| Compound | Symmetry | Functional | Result |
|---|---|---|---|
| Gd<sub>3</sub>Si<sub>2</sub>O<sub>8</sub>Cl | C2/c | PBE+U | cell volume V 764.4 Å³; number of atoms in the cell 56 |
| Ba<sub>2</sub>CdAs<sub>2</sub> | Ibam | r²SCAN | cell volume V (20 atoms) 658.1 Å³; volume per atom 32.91 Å³ |
| CdI2-type zirconium(IV) selenide | - | r²SCAN | cell volume V 80.64 Å³; number of formula units Z 1 |
| InAlP<sub>2</sub> | Pna2<sub>1</sub> | r²SCANh | cell volume V 365.1 Å³; number of formula units Z 4 |
| Sc<sub>3</sub>InAlN<sub>5</sub> | C2/c | GGA-PBE | cell volume V 449.9 Å³; number of atoms in the cell 40 |
| NiAg<sub>2</sub>Al<sub>3</sub> | P3m1 | optPBE-vdW | cell volume V 95.56 Å³; number of atoms in the cell 6; volume per atom 15.93 Å³ |
| Ag<sub>5</sub>ZnP | P4/mmm | PET-OMat-S (machine-learned potential) | cell volume V 125.8 Å³; number of formula units Z 1 |
| Rh14SiGe | Fmm2 | GFN1-xTB (tight binding) | cell volume V (64 atoms) 908.6 Å³ |
| Ca<sub>2</sub>PCl | C2/c | r²SCAN+rVV10 | cell volume V 791.4 Å³; number of atoms in the cell 32 |
| BiAlO<sub>3</sub> | I4/mcm | r²SCAN | cell volume V (Z = 4) 214.1 Å³ |
| AlInAsBi | Pmm2 | r²SCAN+SOC | cell volume V (Z = 1) 120.3 Å³; volume per atom 30.08 Å³ |
| NiPtSi | Pnma | r²SCAN | cell volume V (12 atoms) 166.3 Å³; volume per atom 13.86 Å³ |
| LiCr2F6 | C2 | r²SCAN | cell volume V (18 atoms) 197.5 Å³ |
| Co<sub>6</sub>N | P-31m | GGA-PBEsol | cell volume V 68.46 Å³; number of atoms in the cell 7 |
| NbPtGe | Pnma | LDA | cell volume V (Z = 4) 187.5 Å³ |
| stannous iodide | C2/m | r²SCAN+rVV10 | cell volume V (18 atoms) 690.7 Å³ |
| AgRbLi<sub>2</sub>Te<sub>2</sub> | P4mm | MACE-MPA-0 (machine-learned potential) | cell volume V 175.6 Å³; number of atoms in the cell 6 |
| NbMoSe2I2 | Imm2 | r²SCAN+rVV10 | cell volume V (Z = 4) 611.8 Å³ |
| HfTiNi<sub>2</sub>Si<sub>2</sub> | Pmn2<sub>1</sub> | GGA-PBEsol | cell volume V 162.5 Å³; number of formula units Z 2 |
| zirconium disulphide | Pca2<sub>1</sub> | GGA-PBEsol | cell volume V 233.4 Å³; number of formula units Z 4; volume per atom 19.45 Å³ |
| TiTaC<sub>2</sub> | R-3m | r²SCAN | cell volume V (hexagonal axes) 127.8 Å³; number of atoms in the cell 12 |
| Sc4AuGeC2 | P-6m2 | r²SCAN | cell volume V (Z = 1) 133.5 Å³ |
| Co3Ag3Sb4 | Pm | r²SCAN+rVV10 | cell volume V 1430 Å³; number of atoms in the cell 80 |
| SnGe3S4 | C2/m | PET-OMAD-S (machine-learned potential) | cell volume V (16 atoms) 323.3 Å³; volume per atom 20.20 Å³ |
| Ni<sub>4</sub>Ag<sub>5</sub>Cu | P4/mmm | r²SCAN | cell volume V 138.9 Å³; number of atoms in the cell 10; volume per atom 13.89 Å³ |
| NaLiSe | P4/nmm | PET-OMat-S (machine-learned potential) | cell volume V (Z = 2) 122.1 Å³ |
| AgInGeSe<sub>4</sub> | I-4 | r²SCAN | cell volume V (Z = 2) 376.5 Å³ |
| Ba<sub>2</sub>CuO<sub>3</sub> | P4<sub>2</sub>/mmc | r²SCAN+U | cell volume V 205.2 Å³; number of atoms in the cell 12 |
| LaBi<sub>2</sub>ScO<sub>6</sub> | R3 | GGA-PBE | cell volume V (hexagonal axes, 30 atoms) 479.0 Å³ |
| Ca<sub>5</sub>Mg<sub>4</sub>Al | P4/mmm | r²SCAN | cell volume V (Z = 1) 300.5 Å³ |
| RuNi | Pmmn | r²SCAN+SOC | cell volume V (Z = 2) 48.37 Å³; volume per atom 12.09 Å³ |
| WTaC<sub>2</sub> | Pmm2 | LDA | cell volume V (Z = 1) 42.64 Å³ |